Calculated properties

La3Mg4Sb5O21 (space group C2, no. 5) was studied in DFT-r2SCAN, where its magnetic moment per atom equals 0.00 μ_B/atom. MgTi (space group Cmme, no. 67) was studied in DFT-r2SCAN, where its magnetic moment per atom equals 0.00 μ_B/atom. Within r2SCAN+rVV10, Sc2OSe2 (space group C2/m) is found to have a magnetic moment per atom of 0.00 μ_B/atom. Ca2PdRuO6 (space group C2/m) was studied in DFT-r2SCAN, where its magnetic moment per atom equals 0.20 μ_B/atom. Eu3MgTa2O9 (space group P-3m1, no. 164) was studied in DFT-r2SCAN, where its magnetic moment per atom equals 1.40 μ_B/atom. K2Ag (space group P6/mmm, no. 191) was studied in DFT-r2SCAN, where its magnetic moment per atom equals 0.00 μ_B/atom. RhPd6Pt (space group P4/mmm, no. 123) was studied in DFT-r2SCAN, where its magnetic moment per atom equals 0.49 μ_B/atom. Fe2Co5RuGa8 (space group I4/mmm, no. 139) was studied in BEEF-vdW, where its magnetic moment per atom equals 0.23 μ_B/atom. KNdO2 (space group R-3m, no. 166) was studied in DFT-HSE06 (remark: 4f moments left out), where its magnetic moment per atom equals 0.00 μ_B/atom. Ti2SnO6 (space group P42/mnm, no. 136) was studied in r2SCAN+U+rVV10, where its magnetic moment per atom equals 0.00 μ_B/atom. LiIrSi2 (space group Cmcm, no. 63) was studied in DFT-r2SCAN, where its magnetic moment per atom equals 0.00 μ_B/atom. Cr4PdAlS8 (space group F-43m, no. 216) (tetrahedral magnetic structure) was studied in DFT (LDA), where its magnetic moment per atom equals 0.00 μ_B/atom. GdAg2Zn3 (space group P6/mmm) was studied in DFT-r2SCAN, where its magnetic moment per atom equals 0.00 μ_B/atom. ZrNbFe (space group Amm2, no. 38) was studied in DFT-r2SCAN, where its magnetic moment per atom equals 0.00 μ_B/atom. K5CuO2(O2) (space group P212121, no. 19) was studied in r2SCAN+U, where its magnetic moment per atom equals 0.00 μ_B/atom. ScInO3 (space group R3c, no. 161) was studied in r2SCANh, where its magnetic moment per atom equals 0.00 μ_B/atom. Within DFT (LDA), CsOsF6 (space group R-3m, no. 166) is found to have a magnetic moment per atom of 0.38 μ_B/atom. rock-salt SnSe (space group Fm-3m, no. 225) was studied in r2SCAN+rVV10, where its magnetic moment per atom equals 0.00 μ_B/atom. Zr2VSi (space group I4/mmm, no. 139) was studied in DFT-r2SCAN, where its magnetic moment per atom equals 0.00 μ_B/atom. Ti4BeN2 (space group Cmcm, no. 63) was studied in DFT-r2SCAN, where its magnetic moment per atom equals 0.00 μ_B/atom. Within LAK, Mo5Ge3 (space group P63/mcm, no. 193) is found to have a magnetic moment per atom of 0.29 μ_B/atom. Ruddlesden-Popper Sr2TiO4 (space group I4/mmm, no. 139) was studied in DFT-r2SCAN, where its magnetic moment per atom equals 0.00 μ_B/atom. LiMg2AlSe4 (space group I-42m, no. 121) was studied in DFT-HSE06, where its magnetic moment per atom equals 0.00 μ_B/atom. Within DFT-r2SCAN, MgPbMn2Te4 (space group R3m) (remark: not the ground state) is found to have a magnetic moment per atom of 1.25 μ_B/atom. Li14Mn2S9 (space group P-3, no. 147) was studied in DFT-r2SCAN, where its magnetic moment per atom equals 0.00 μ_B/atom. cubic LaH2 was studied in r2SCAN+D3, where its magnetic moment per atom equals 0.00 μ_B/atom. Ni3W (space group Pm-3m, no. 221) was studied in DFT-HSE06, where its magnetic moment per atom equals 0.53 μ_B/atom. Within DFT (LDA), FeRh2In (space group R-3m, no. 166) (remark: not the ground state) is found to have a magnetic moment per atom of 0.00 μ_B/atom. TlCeHgSe3 (space group Cmcm, no. 63) was studied in r2SCAN+rVV10, where its magnetic moment per atom equals 0.00 μ_B/atom. Within DFT-PBEsol, Sr3Fe2O4Br2 (space group I4/mmm, no. 139) is found to have a magnetic moment per atom of 0.58 μ_B/atom. Within MS-PBEl, Ca2RuAsO6 (space group C2/m, no. 12) is found to have a magnetic moment per atom of 0.10 μ_B/atom. Within DFT-r2SCAN, BaGdO3 (space group R-3c, no. 167) is found to have a magnetic moment per atom of 1.20 μ_B/atom.